We ran r2SCAN+rVV10 on LaLuO3 (space group Pnma) and found that its magnetic moment per formula unit is 0.00 μB. We ran r2SCAN on La3Pd4Al4 (space group Immm) and found that its net moment is 0.00 μB/formula unit. We ran v2-sregTM on tetragonal UAu$_2$Si$_2$ (space group I4/mmm) and found that its net moment is 0.00 μB per formula unit. We ran r2SCAN on Rh3Sn2Bi (space group P6/mmm) and found that its magnetic moment per formula unit is 0.00 μB. We ran PBE+U on orthorhombic Ba$_2$ScCoO$_5$ (space group Imma) and found that its total spin moment per formula unit is 0.00 μB. We ran r2SCAN on monoclinic CuMnO(SO$_4$) (space group C2/c) and found that its total magnetic moment is 4.0 μB/formula unit. When antiperovskite Y$_3$SnC is calculated with r2SCAN, the net magnetic moment per formula unit is 0.00 μB. When tetragonal LiMg$_2$Pd$_2$Sb$_2$ (space group P$\bar{4}$m2) is calculated with r2SCAN, the net moment is 0.00 μB/formula unit.